DFT results

* barium tantalum selenide BaTa2Se4 (Cmm2, No. 35): r2SCAN density 7.70 g/cm³, cohesive energy 5.31 eV/atom
* scandium nickel osmium hydride ScNiOsH6 (F-43m, No. 216): r2SCAN volume 7.8 Å³ per atom
* PdRhSe2I2 (C2/m, No. 12): HSE06 theoretical band gap 0.67 eV
* B2 MgY, +0.8% uniaxial strain along [110]: r2SCAN lowest optical phonon at the zone centre (negative if imaginary) 226.1 cm⁻¹, electron-phonon coupling constant λ 0.393, electrons' mean free path at 300 K 4.061 nm
* TaRe (Pm-3m): r2SCAN density 18.84 g/cm³, cohesive energy 8.26 eV/atom, states at Fermi level 0.207 per eV per atom
* Tl3SrInTe3 (Fmm2): r²SCAN+rVV10 bulk modulus 28 GPa
* potassium bismuth tin selenide K2Bi2SnSe6 (P-31m, No. 162): r²SCAN+rVV10 density 5.35 g/cm³, energy above competing phases 37 meV/atom, cohesive energy 3.18 eV/atom
* praseodymium nickel phosphide PrNiP2 (I-4m2, No. 119): r2SCAN density 6.05 g/cm³, energy above competing phases 41 meV/atom, states at Fermi level 0.36 per eV per atom
* TiTaN2 (P-3m1): r2SCAN density of states within about 0.2 eV of the Fermi level 0.548 states/eV per atom, mean Fermi velocity 3.500 10⁵ m/s, Drude plasma energy (mean over directions) 4.872 eV, Drude plasma energy (in the basal plane) 5.381 eV, Drude plasma energy (along c) 3.645 eV, resistivity times mean free path, ρλ (mean over directions) 9.558 10⁻¹⁶ Ω m²
* BeZnSeTe (R3m, No. 160), -2% biaxial strain in the (0001) plane: PBEsol transverse speed of sound in a polycrystal 2.551 km/s, elastic Debye temperature 304.6 K
* silver bismuth oxide AgBiO2 (P21/m, No. 11): HSE06 formation energy -0.71 eV per atom
* lanthanum silver aluminum germanide LaAgAl4Ge2 (R-3m, No. 166): r2SCAN density 4.96 g/cm³, energy above competing phases -4 meV/atom, cohesive energy 3.97 eV/atom, states at Fermi level 0.20 per eV per atom